Simulation summary

[r2SCAN+U] barium cobalt fluoride Ba4Co6F19 (C2): elastic stiffness constant C46 = -0.5 GPa
[r2SCAN meta-GGA] aluminum chromium sulfide Al3CrS6 (R3): elastic stiffness constant C15 = -2.2 GPa
[r2SCAN meta-GGA] strontium calcium tin oxide SrCaSn2O6 (Pmc21): elastic stiffness constant C44 = 86.8 GPa, elastic stiffness constant C55 = 98.2 GPa, elastic stiffness constant C66 = 84.3 GPa
[r2SCAN+rVV10 and r2SCAN] In2Se3 (Cc): elastic stiffness constant C44 = 12.6 GPa, elastic stiffness constant C55 = 13.9 GPa, elastic stiffness constant C66 = 16.4 GPa, elastic stiffness constant C15 = 6.4 GPa, elastic stiffness constant C25 = -6.6 GPa, elastic stiffness constant C35 = -1.2 GPa
[r2SCAN meta-GGA] V-Ga compound V7Ga3 (C2/m): elastic stiffness constant C11 = 230 GPa, elastic stiffness constant C12 = 119 GPa, elastic stiffness constant C13 = 83.9 GPa, elastic stiffness constant C22 = 259 GPa, elastic stiffness constant C23 = 51.7 GPa, elastic stiffness constant C33 = 271 GPa
[r2SCAN meta-GGA] As2LiNaS4 (P1): elastic stiffness constant C44 = 7.6 GPa, elastic stiffness constant C55 = 9.9 GPa, elastic stiffness constant C66 = 9.5 GPa, elastic stiffness constant C14 = -0.4 GPa, elastic stiffness constant C15 = 3.2 GPa, elastic stiffness constant C16 = 0.4 GPa
[r2SCAN meta-GGA] CPRu2Tb (Cmcm): elastic stiffness constant C44 = 65.5 GPa, elastic stiffness constant C55 = 103 GPa, elastic stiffness constant C66 = 80.8 GPa
[r2SCAN meta-GGA] Ta-Nb-Rh-Sn compound TaNbRh2Sn2 (Pm): elastic stiffness constant C11 = 275 GPa, elastic stiffness constant C12 = 120 GPa, elastic stiffness constant C13 = 130 GPa, elastic stiffness constant C22 = 275 GPa, elastic stiffness constant C23 = 130 GPa, elastic stiffness constant C33 = 265 GPa
[r2SCAN+rVV10] Sr-Ga-Bi compound SrGaBi2 (P4/mmm): elastic stiffness constant C11 = 63.5 GPa, elastic stiffness constant C12 = 38.2 GPa, elastic stiffness constant C13 = 29.3 GPa, elastic stiffness constant C33 = 67.7 GPa, elastic stiffness constant C44 = 23.3 GPa, elastic stiffness constant C66 = 23.8 GPa
[r2SCAN+rVV10] C8H10KNO6S (P-1): elastic stiffness constant C24 = -0.8 GPa, elastic stiffness constant C25 = 0.6 GPa, elastic stiffness constant C26 = 3.2 GPa, elastic stiffness constant C34 = 2.3 GPa, elastic stiffness constant C35 = 2.6 GPa, elastic stiffness constant C36 = -0.2 GPa
[r2SCAN meta-GGA] erbium nickel arsenide Er2Ni12As7 (P-6): elastic stiffness constant C11 = 244 GPa, elastic stiffness constant C12 = 134 GPa, elastic stiffness constant C13 = 119 GPa, elastic stiffness constant C33 = 233 GPa, elastic stiffness constant C44 = 47.3 GPa
[PBEsol+U] CrS4Se2W2 (R3m): elastic stiffness constant C11 = 120 GPa, elastic stiffness constant C12 = 1.2 GPa, elastic stiffness constant C13 = 4.1 GPa, elastic stiffness constant C22 = 107 GPa, elastic stiffness constant C23 = 3.5 GPa, elastic stiffness constant C33 = 19.0 GPa